Simulation summary

## Cu1 Ir1 Mg1 Zr1 in F-43m, cubic
DFT (r2SCAN) results
wavelength of the dip in R(λ): 540 nm
reflectivity at the bottom of the spectral dip: 39 %

## Al1 C2 Nb4 S1 in P-6m2, hexagonal
DFT (r2SCAN) results
formation enthalpy: -0.75 eV per atom

## Immm V3B4(001) on Cmcm CaTi2O4(001)
r²SCAN+rVV10 results
work of interfacial separation: 3.36 J m⁻²
shortest nearest-neighbour distance across the interface: 1.90 Å
work function difference (V3B4 minus CaTi2O4): 1.21 eV

## In1 Pd1 Sn3 in C2/m, monoclinic
DFT (r2SCAN) results
Pd 4d PDOS per atom integrated over occupied states: 9.3
mean energy of the filled palladium 4d states measured from the Fermi level: -3.93 eV
In 5s PDOS per atom integrated over occupied states: 1.3
mean energy of the filled indium 5s states measured from the Fermi level: -5.28 eV
In 5p PDOS per atom integrated over occupied states: 1.8
mean energy of the filled indium 5p states measured from the Fermi level: -3.97 eV

## YNi4Zn in Cmmm
DFT (r2SCAN) results
bare conduction-electron plasma energy E_p: 4.48 eV
unscreened plasma energy (minimum over polarisation directions): 4.34 eV
lowest plasmon energy: 13.44 eV
−Re(ε)/Im(ε) at a wavelength of 633 nm: 0.31
solar absorptance at zero transmittance: 35 %
T_vis of a 10 nm film: 23 %

## Ca2 Ni3 O8 in C2/m, monoclinic
r²SCAN+U results
mean atomic volume: 11.0 Å^3/atom

## ordered AlTe0.5S2.5 in P3m1, trigonal
r²SCAN+rVV10 results
density ρ: 3.29 g/cm³
signed distance to the hull of all other phases (positive above): 73 meV/atom
cohesive energy per atom: 3.89 eV per atom

## Cu1 La1 Pd1 Sn2 in Cmme, orthorhombic
SG4 results
D(E) averaged from about 0.4 eV below to about 0.4 eV above E_F: 0.456 states/eV per atom